Computed values

Li0.25Ag0.75TaO3 [R3c], random alloy
functional: HSE06 hybrid DFT
calculated energy gap including spin-orbit interaction: 3.66 eV
calculated smallest direct band-gap energy Eg,dir: 3.83 eV

MgHf2Pt2 [P4/mbm, no. 127]
functional: r2SCAN meta-GGA
calculated energy gap including spin-orbit interaction: 0.00 eV

Hf7SiO16 [P1, no. 1]
functional: HSE06 hybrid DFT
calculated energy gap including spin-orbit interaction: 6.09 eV

Au4ZnIn [Imma, no. 74]
functional: r2SCAN meta-GGA
calculated energy gap including spin-orbit interaction: 0.00 eV

Ca2RhSb2 [C2/m]
functional: r2SCAN+rVV10
calculated energy gap including spin-orbit interaction: 0.00 eV

TiMn2Pt8 [C2/m]
functional: r2SCAN meta-GGA
calculated energy gap including spin-orbit interaction: 0.00 eV

La3RhTe2 [I4/mmm, no. 139]
functional: r2SCAN+rVV10
calculated energy gap including spin-orbit interaction: 0.00 eV

Sn2GeTe3 [Immm]
functional: r2SCAN+rVV10
calculated energy gap including spin-orbit interaction: 0.00 eV

CrPt9In2 [P4/mmm, no. 123]
functional: r2SCAN meta-GGA
calculated energy gap including spin-orbit interaction: 0.00 eV

Sc6As2TeSe3 [C2/m]
functional: HSE06 hybrid DFT
calculated energy gap including spin-orbit interaction: 0.00 eV

Ag2CuSnS4 [I-4, no. 82]
functional: r2SCAN meta-GGA
calculated energy gap including spin-orbit interaction: 0.00 eV

Be7HgPo8 [C2, no. 5]
functional: HSE06 hybrid DFT
calculated energy gap including spin-orbit interaction: 0.90 eV

ScTi4Ir5 [P4/mmm, no. 123]
functional: r2SCAN meta-GGA
calculated energy gap including spin-orbit interaction: 0.00 eV

Y2O2.938Se0.062 [Ia-3], random alloy
functional: HSE06 hybrid DFT
calculated energy gap including spin-orbit interaction: 4.41 eV

CaFeHf2N4 [Cmcm, no. 63]
functional: r2SCAN meta-GGA
calculated energy gap including spin-orbit interaction: 0.00 eV

Ca0.1Sr0.9MoO4 [I4_1/a, no. 88], chemically disordered alloy
functional: HSE06 hybrid DFT
calculated energy gap including spin-orbit interaction: 5.20 eV
calculated bowing constant of the band gap: 0.09 eV